monoclinic Pd₄TiHf₂As₄ [Pm, monoclinic] | r2SCAN | shear modulus of elasticity: 55.8 GPa | E-modulus: 147 GPa | lateral contraction ratio ν: 0.32 | calculated density: 9.77 g/cm^3 | bulk modulus B: 137 GPa | AU: 0.23
monoclinic Th₃Sb₂N₂ [C2/m, monoclinic] | r2SCAN | formation energy per atom: -1.62 eV per atom
tetragonal Cu₃Ra₂O₄Br₂ [I4/mmm, tetragonal] | HSE06 | calculated direct band gap: 2.87 eV
monoclinic Mg₃Ba₂Si₄(010) surface [C2/m, monoclinic], outermost layer Mg3Ba2Si4, subsurface Mg3Ba2Si4 | r2SCAN | electron work function: 3.30 eV
cubic Be₃ZnSe₄ [P4̄3m, cubic], selenium-on-zinc antisite defect (SeZn) | r2SCAN with HSE06 band edges (remark: further charges may be stable) | FWHM at 300 K of the luminescence from hole capture by a centre of charge -2: 0.49 eV
Sillén-type BaBiO2Br [Cmcm] | r2SCAN | barium electric field gradient (Vzz): 3.90 ×10²¹ V/m² | barium electric field gradient (EFG) asymmetry parameter: 0.76 | absolute value of the nuclear quadrupole coupling constant of barium: 22.3 MHz | highest Ba NQR frequency: 12.2 MHz | bismuth electric field gradient (Vzz): -37.5 ×10²¹ V/m² | bismuth electric field gradient (EFG) asymmetry parameter: 0.41
Nb4InC2As [P-6m2] | r2SCAN | C 2p orbital occupancy per atom: 3.2 | C 2p-band center vs. EF (occupied states): -4.69 eV | As 4s orbital occupancy per atom: 1.5 | As 4s-band center vs. EF (occupied states): -11.99 eV | As 4p orbital occupancy per atom: 3.5 | As 4p-band center vs. EF (occupied states): -4.09 eV
orthorhombic Pt₅NiMg₆ [Cmmm, orthorhombic] | r2SCAN | D(EF) with spin-orbit interaction: 0.22 per eV per atom | atomisation energy per atom including spin-orbit effects: 4.13 eV per atom
Hf₂Au/Si(110) | r2SCAN with HSE06 band edges (remark: this method failed its lab check) | electron injection barrier: 0.33 eV | hole injection barrier: 0.79 eV
monoclinic C₁₀H₁₅N₃O₅ [P2₁, monoclinic] | HSE06 | calculated direct band gap: 4.89 eV | calculated electronic band gap Eg with SOC included: 4.73 eV
tetragonal ordered MgSe₀.₅Te₀.₅ [P4/mmm, tetragonal] | vdW-DF2 | CBM effective mass: 0.23 m_e
orthorhombic Al₂CuPd₂Y₃Mg [Amm2, orthorhombic], neutral copper-on-palladium antisite defect (CuPd), 36-atom cell | WC | density of states within about 0.4 eV of the Fermi energy: 0.639 states/eV per atom
tetragonal PtPdSe₂ [P4̄m2, tetragonal] | r2SCAN | DOS at the Fermi level: 0.12 per eV per atom
hexagonal SnAuV₄C₂ [P6̄m2, hexagonal] | r2SCAN | lattice constant a: 3.018 angstrom | c-axis length: 13.04 angstrom | calculated density: 8.774 g/cm^3 | mean distance to the closest neighbouring atom: 2.224 angstrom
tetragonal Ga₂LaGe₂ [I4/mmm, tetragonal] | r2SCAN | DOS at the Fermi level: 0.38 per eV per atom
rhombohedral TiSrO₃ [R3̄, rhombohedral] | r2SCAN | Ti 3d orbital occupancy per atom: 2.0 | band center ε_3d − E_VBM of occupied Ti states: -2.51 eV | O 2p orbital occupancy per atom: 5.0 | band center ε_2p − E_VBM of occupied O states: -1.67 eV
chalcopyrite MgSiP₂ | r2SCAN | orientation-averaged linear CTE (100 K): -0.1 ppm/°C | orientation-averaged linear CTE (200 K): 2.4 ppm/°C | orientation-averaged linear CTE (300 K): 3.8 ppm/°C | orientation-averaged linear CTE (400 K): 4.4 ppm/°C | orientation-averaged linear CTE (500 K): 4.8 ppm/°C | orientation-averaged linear CTE (700 K): 5.1 ppm/°C
monoclinic Y₄SiAs₂S [P2/m, monoclinic] | r2SCAN | average Bader volume per Y atom: 15.7 Å3 | average Bader volume per Si atom: 33.8 Å3 | average Bader volume per As atom: 33.2 Å3 | average Bader volume per S atom: 29.4 Å3
orthorhombic RuInSrO₅ [Pna2₁, orthorhombic] | r2SCAN | calculated density: 6.26 g/cm^3 | energy relative to competing phases: 47 meV per atom | energy of cohesion: 4.98 eV per atom
TiNbC2 [R-3m] | r2SCAN | ε1 at 633 nm: 5.8 | imaginary relative permittivity (2nk) at 633 nm: 8.6
Bi2PS [R-3m], on the lattice of Bi2AsS | PBEsol (remark: doubtful) | density of states within about 0.2 eV of the Fermi energy: 0.471 states/eV per atom
AuPF6 [Fm-3m] | r2SCAN | CBM effective mass: 0.74 m_e
orthorhombic PtPdZrSiGe [C222, orthorhombic], 2 + 2 superlattice | r2SCAN | density of states within about 0.4 eV of the Fermi energy: 0.502 states/eV per atom
TlCaSCl, ultrathin sheet, two layers, parallel, Tl over Cl | rev-vdW-DF2 (remark: doubtful) | ionization potential: 7.15 eV